WC-type NbN
functional: PBE
cell volume (Z = 1): 21.92 Å³

FePt$_{3}$Au$_{2}$ [C2/m, No. 12]
functional: r2SCAN
cell volume: 187.5 Å³
number of formula units Z: 2
volume per atom: 15.63 Å³

InAlN$_{2}$ [P4/mmm, No. 123]
functional: PBEsol
cell volume: 42.90 Å³
number of atoms in the cell: 4
volume per atom: 10.72 Å³

HfGeSi$_{2}$O$_{8}$ [P3m1, No. 156]
functional: MACE-MPA-0 (machine-learned potential)
cell volume: 254.7 Å³
number of atoms in the cell: 12
volume per atom: 21.23 Å³

Y2AlVO7 [Cm]
functional: PET-OMat-S+D3(BJ) (machine-learned potential)
cell volume (22 atoms): 311.5 Å³
volume per atom: 14.16 Å³

matlockite-type BaFI
functional: PBEsol+D3
cell volume: 164.9 Å³
number of atoms in the cell: 6
volume per atom: 27.48 Å³

MgZrNi4 [F-43m]
functional: HSE06
cell volume: 314.3 Å³
number of atoms in the cell: 24
volume per atom: 13.09 Å³

β-NaS
functional: LDA
cell volume: 162.7 Å³
number of atoms in the cell: 8

Sr2GeSe4 [Ama2]
functional: r2SCAN+rVV10
cell volume (28 atoms): 804.2 Å³

ZrWN$_{2}$ [R$\bar{3}$m, No. 166]
functional: PBEsol
cell volume (hexagonal axes, Z = 3): 129.1 Å³

L12 Pt$_{3}$Ga
functional: PBE
cell volume: 61.20 Å³
number of atoms in the cell: 4

NbWMoS$_{6}$ [Cm, No. 8]
functional: PBE+D3(BJ)
cell volume: 314.5 Å³
number of atoms in the cell: 18

CuMgPtO$_{4}$ [Imma, No. 74]
functional: r2SCAN+U
cell volume (28 atoms): 314.2 Å³

PbSnAs$_{2}$ [R3m, No. 160]
functional: r2SCAN+rVV10
cell volume (hexagonal axes, Z = 3): 401.9 Å³

BiTcO$_{5}$ [P$\bar{1}$, No. 2]
functional: r2SCAN
cell volume: 235.6 Å³
number of formula units Z: 2
volume per atom: 16.83 Å³

Zr$_{3}$Hf$_{2}$O$_{10}$ [C2/m, No. 12]
functional: PBEsol
cell volume: 321.7 Å³
number of atoms in the cell: 30
volume per atom: 10.72 Å³

Mn$_{2}$ZrW$_{2}$I$_{14}$ [P1, No. 1]
functional: r2SCAN
cell volume: 725.6 Å³
number of atoms in the cell: 19

Hf$_{3}$ZrCo$_{4}$Zn$_{2}$ [C2, No. 5]
functional: PET-OMat-S (machine-learned potential)
cell volume: 312.4 Å³
number of atoms in the cell: 20

As$_{2}$Te$_{3}$ [C2/m, No. 12]
functional: PBE+D3(BJ)
cell volume (20 atoms): 549.0 Å³

InB$_{5}$Sb$_{6}$ [P3m1, No. 156]
functional: r2SCAN+SOC
cell volume: 252.3 Å³
number of formula units Z: 1

AcCuAlSi$_{2}$ [I4mm, No. 107]
functional: r2SCAN
cell volume: 194.9 Å³
number of formula units Z: 2
volume per atom: 19.49 Å³

Cu$_{3}$FeS$_{4}$ [I$\bar{4}$2m, No. 121]
functional: HSE06
cell volume (Z = 2): 290.7 Å³
volume per atom: 18.17 Å³

CoGaB [P21/m]
functional: r2SCAN
cell volume: 858.0 Å³
number of formula units Z: 26

WMoS$_{2}$Se$_{2}$ [P$\bar{6}$m2, No. 187]
functional: PBE+D3(BJ)
cell volume (6 atoms): 111.0 Å³